Crystal	Space group	Functional	Result
Ti$_3$Nb$_2$Pt	Cmmm, no. 65	r2SCAN	unit-cell volume 395.3 Å³; number of formula units Z 4
ordered Ga$_{0.5}$Al$_{1.5}$BAs$_2$P	Cm, no. 8	PBE	conventional cell volume 458.4 Å³; number of atoms in the cell 24
Li$_2$HfO$_3$	C2/c, no. 15	r2SCAN	conventional cell volume 238.6 Å³; number of atoms in the cell 24; volume per atom 9.940 Å³
NbAs$_2$	I4/mmm, no. 139	PET-MAD-S 1.6 (machine-learned potential)	cell volume 101.4 Å³; number of atoms in the cell 6
1T'-MoTe$_2$	-	rev-vdW-DF2	volume of the unit cell (Z = 4) 306.3 Å³; volume per atom 25.52 Å³
Rb$_4$F$_2$BrCl	P4/m, no. 83	r2SCAN	conventional cell volume (Z = 1) 230.7 Å³
TaP	I41md	r2SCAN	volume of the unit cell (8 atoms) 126.1 Å³
Pb$_4$ZnS$_3$Se$_2$	R3m, no. 160	HSE03+SOC	unit cell volume (hexagonal axes, 30 atoms) 796.0 Å³
NbTa2W3	Amm2	PBEsol	volume of the conventional unit cell (Z = 2) 197.9 Å³
MoSTe	R3m, no. 160	rev-vdW-DF2	unit-cell volume (hexagonal axes, 9 atoms) 195.7 Å³; volume per atom 21.75 Å³
SrGaTaO$_5$	C2/c, no. 15	SevenNet-0 (machine-learned potential)	unit-cell volume (Z = 4) 451.0 Å³
Sr2ZrTiO6	P21/c	r2SCAN	volume of the unit cell (20 atoms) 258.0 Å³